DFT results

Compound  Symmetry  Case  Method  ΔH$_f$ [eV/atom]
wurtz-stannite AgCd$_2$GaS$_4$  -  -  r2SCAN+rVV10  -0.70
CCuY  P4$_2$/mmc  spin-restricted  r2SCAN  -0.27
Ba2PdSn6  P-3m1  -  r2SCAN  -0.56
Sr3Sn2  P43212  -  r2SCAN  -0.74